{"compound": "Ta6Co16GeSi6", "space_group": "Fm-3m", "method": "GGA-PBE", "cell volume V (116 atoms) [Å³]": 1400}
{"compound": "SiO2", "space_group": "P2_13", "method": "DFT-LDA", "unit cell volume (24 atoms) [Å³]": 305.1, "volume per atom [Å³]": 12.71}